DFT results

compound  space group  theory  result  expt.
P2 Sr1 Zr1  R3m  r²SCAN  energy above the convex hull 85 meV atom⁻¹; atomization energy per atom 4.91 eV/atom; Fermi-level density of states 0.12 per eV per atom; bare electronic specific heat coefficient γ 1.12 mJ/(mol K²); calculated density 4.27 g/cm3  -
La4Ru  I41/amd  r²SCAN  energy above the convex hull 0.0 meV atom⁻¹; atomization energy per atom 4.65 eV/atom; Fermi-level density of states 1.03 per eV per atom; bare electronic specific heat coefficient γ 12.15 mJ/(mol K²); calculated density 6.30 g/cm3  -
Pd8 Se2 Zn1  Cm  r²SCAN  energy above the convex hull 67 meV atom⁻¹; atomization energy per atom 3.80 eV/atom; Fermi-level density of states 0.45 per eV per atom; bare electronic specific heat coefficient γ 11.7 mJ/(mol K²); calculated density 10.37 g/cm3  -
La2 Rh2 Zn15  R-3m  r²SCAN  energy above the convex hull 28 meV atom⁻¹; atomization energy per atom 2.51 eV/atom; Fermi-level density of states 0.35 per eV per atom; bare electronic specific heat coefficient γ 15.8 mJ/(mol K²); calculated density 7.92 g/cm3  -
Ga2 Pd8 Te1  C2/m  r²SCAN  energy above the convex hull 16 meV atom⁻¹; atomization energy per atom 4.15 eV/atom; Fermi-level density of states 0.43 per eV per atom; bare electronic specific heat coefficient γ 11.2 mJ/(mol K²); calculated density 10.69 g/cm3; ΔH_f (incl. SOC) -0.441 eV/atom  -
Ba2 In2 Mg15  R-3m  r²SCAN  energy above the convex hull 18 meV atom⁻¹; atomization energy per atom 1.95 eV/atom; Fermi-level density of states 0.30 per eV per atom; bare electronic specific heat coefficient γ 13.5 mJ/(mol K²); calculated density 2.89 g/cm3  -
As4 Mn3 Rh1  P2/m  r²SCAN  energy above the convex hull 47 meV atom⁻¹; atomization energy per atom 3.76 eV/atom; Fermi-level density of states 0.34 per eV per atom; bare electronic specific heat coefficient γ 6.40 mJ/(mol K²); calculated density 6.81 g/cm3  -
Au2 Ce3 Ru2 Si4  Immm  r²SCAN  energy above the convex hull 0.0 meV atom⁻¹; atomization energy per atom 5.46 eV/atom; Fermi-level density of states 0.57 per eV per atom; bare electronic specific heat coefficient γ 14.9 mJ/(mol K²); calculated density 8.53 g/cm3; ΔH_f (incl. SOC) -0.936 eV/atom  -
Cu1 In1 Rh1 Sr1  R3m  r²SCAN  energy above the convex hull 67 meV atom⁻¹; atomization energy per atom 3.72 eV/atom; Fermi-level density of states 0.54 per eV per atom; bare electronic specific heat coefficient γ 5.08 mJ/(mol K²); calculated density 6.52 g/cm3  -
Mn1 Ni4 Sb1  C2/m  r²SCAN  energy above the convex hull 104 meV atom⁻¹; atomization energy per atom 4.18 eV/atom; Fermi-level density of states 0.50 per eV per atom; bare electronic specific heat coefficient γ 7.08 mJ/(mol K²); calculated density 9.14 g/cm3; ΔH_f (incl. SOC) -0.114 eV/atom  -
Hf1 Sb1  P213  r²SCAN  energy above the convex hull 12 meV atom⁻¹; atomization energy per atom 5.07 eV/atom; Fermi-level density of states 0.40 per eV per atom; bare electronic specific heat coefficient γ 1.86 mJ/(mol K²); calculated density 11.29 g/cm3; ΔH_f (incl. SOC) -0.614 eV/atom  -
CaYPd2P2  P-3m1  r²SCAN  energy above the convex hull 0.0 meV atom⁻¹; atomization energy per atom 4.81 eV/atom; Fermi-level density of states 0.20 per eV per atom; bare electronic specific heat coefficient γ 2.88 mJ/(mol K²); calculated density 5.79 g/cm3  -
Cu6 Na1 Se4  R-3m  r²SCAN  energy above the convex hull 43 meV atom⁻¹; atomization energy per atom 3.44 eV/atom; Fermi-level density of states 0.34 per eV per atom; bare electronic specific heat coefficient γ 8.8 mJ/(mol K²); calculated density 6.16 g/cm3  -
cubic YH3  -  r²SCAN  energy above the convex hull 85 meV atom⁻¹; atomization energy per atom 3.41 eV/atom; Fermi-level density of states 0.07 per eV per atom; bare electronic specific heat coefficient γ 0.64 mJ/(mol K²); calculated density 4.45 g/cm3  YH3 (hexagonal, P-3c1): density = 3.946 g/cm³
Mg4IrCu2  R-3m  r²SCAN  energy above the convex hull 99 meV atom⁻¹; atomization energy per atom 3.26 eV/atom; Fermi-level density of states 0.41 per eV per atom; bare electronic specific heat coefficient γ 6.72 mJ/(mol K²); calculated density 5.88 g/cm3; ΔH_f (incl. SOC) -0.148 eV/atom  -
In3 La3 Zn8  Immm  r²SCAN  energy above the convex hull 41 meV atom⁻¹; atomization energy per atom 2.62 eV/atom; Fermi-level density of states 0.43 per eV per atom; bare electronic specific heat coefficient γ 14.1 mJ/(mol K²); calculated density 7.15 g/cm3  -
Au1 Pd8 Se2  Cm  r²SCAN  energy above the convex hull 53 meV atom⁻¹; atomization energy per atom 3.88 eV/atom; Fermi-level density of states 0.61 per eV per atom; bare electronic specific heat coefficient γ 15.7 mJ/(mol K²); calculated density 11.32 g/cm3; ΔH_f (incl. SOC) -0.120 eV/atom  -
Mn1 Nb2 Ni9  P4/mmm  r²SCAN  energy above the convex hull 36 meV atom⁻¹; atomization energy per atom 5.05 eV/atom; Fermi-level density of states 0.26 per eV per atom; bare electronic specific heat coefficient γ 7.3 mJ/(mol K²); calculated density 9.01 g/cm3  -
ReTc2Se4  P1  r²SCAN  energy above the convex hull 1 meV atom⁻¹; atomization energy per atom 4.82 eV/atom; Fermi-level density of states 0.20 per eV per atom; bare electronic specific heat coefficient γ 3.29 mJ/(mol K²); calculated density 7.79 g/cm3; ΔH_f (incl. SOC) -0.491 eV/atom  -
Ag2 Ga2 Zn3  C2/m  r²SCAN  energy above the convex hull 88 meV atom⁻¹; atomization energy per atom 2.21 eV/atom; Fermi-level density of states 0.29 per eV per atom; bare electronic specific heat coefficient γ 4.83 mJ/(mol K²); calculated density 8.13 g/cm3  -
Zr3Ni7As4  C2/m  r²SCAN  energy above the convex hull 0.0 meV atom⁻¹; atomization energy per atom 5.09 eV/atom; Fermi-level density of states 0.53 per eV per atom; bare electronic specific heat coefficient γ 17.4 mJ/(mol K²); calculated density 8.40 g/cm3  -
YHfIn6  P4/mmm  r²SCAN  energy above the convex hull 39 meV atom⁻¹; atomization energy per atom 3.44 eV/atom; Fermi-level density of states 0.31 per eV per atom; bare electronic specific heat coefficient γ 5.92 mJ/(mol K²); calculated density 8.51 g/cm3; ΔH_f (incl. SOC) -0.339 eV/atom  -
SrRhZn4  Pmma  r²SCAN  energy above the convex hull 50 meV atom⁻¹; atomization energy per atom 2.49 eV/atom; Fermi-level density of states 0.37 per eV per atom; bare electronic specific heat coefficient γ 5.16 mJ/(mol K²); calculated density 6.49 g/cm3  -
Cu2 Ni3 Zn2  C2/m  r²SCAN  energy above the convex hull 53 meV atom⁻¹; atomization energy per atom 3.62 eV/atom; Fermi-level density of states 0.59 per eV per atom; bare electronic specific heat coefficient γ 9.73 mJ/(mol K²); calculated density 9.02 g/cm3  -
SrRhPdSnSb  P4/nmm  r²SCAN  energy above the convex hull 8 meV atom⁻¹; atomization energy per atom 4.22 eV/atom; Fermi-level density of states 0.44 per eV per atom; bare electronic specific heat coefficient γ 5.25 mJ/(mol K²); calculated density 7.94 g/cm3; ΔH_f (incl. SOC) -0.790 eV/atom  -
Ba2Sr3InAl5  P-6m2  r²SCAN  energy above the convex hull 24 meV atom⁻¹; atomization energy per atom 3.04 eV/atom; Fermi-level density of states 0.65 per eV per atom; bare electronic specific heat coefficient γ 16.8 mJ/(mol K²); calculated density 3.83 g/cm3  -
Ag1 Cu2 Sc4 Zn1  R-3m  r²SCAN  energy above the convex hull 17 meV atom⁻¹; atomization energy per atom 3.82 eV/atom; Fermi-level density of states 0.70 per eV per atom; bare electronic specific heat coefficient γ 13.12 mJ/(mol K²); calculated density 5.50 g/cm3  -
Au1 Ba6 Rh1 Sr2  Fm-3m  r²SCAN  energy above the convex hull 35 meV atom⁻¹; atomization energy per atom 2.72 eV/atom; Fermi-level density of states 0.76 per eV per atom; bare electronic specific heat coefficient γ 18.0 mJ/(mol K²); calculated density 4.12 g/cm3; ΔH_f (incl. SOC) -0.252 eV/atom  -
Pd2Ag8Au  C2/m  r²SCAN  energy above the convex hull 11 meV atom⁻¹; atomization energy per atom 3.21 eV/atom; Fermi-level density of states 0.28 per eV per atom; bare electronic specific heat coefficient γ 7.2 mJ/(mol K²); calculated density 11.43 g/cm3; ΔH_f (incl. SOC) -0.064 eV/atom  -
FeRhPt4  P-1  r²SCAN  energy above the convex hull 66 meV atom⁻¹; atomization energy per atom 5.62 eV/atom; Fermi-level density of states 0.81 per eV per atom; bare electronic specific heat coefficient γ 11.52 mJ/(mol K²); calculated density 17.61 g/cm3; ΔH_f (incl. SOC) -0.136 eV/atom  -
VRh2Cu  Fm-3m  r²SCAN  energy above the convex hull 6 meV atom⁻¹; atomization energy per atom 5.19 eV/atom; Fermi-level density of states 0.25 per eV per atom; bare electronic specific heat coefficient γ 2.36 mJ/(mol K²); calculated density 10.26 g/cm3  -
KGdCuS3  Cmcm  r²SCAN  energy above the convex hull 74 meV atom⁻¹; atomization energy per atom 4.39 eV/atom; Fermi-level density of states 0.52 per eV per atom; bare electronic specific heat coefficient γ 7.38 mJ/(mol K²); calculated density 4.07 g/cm3  -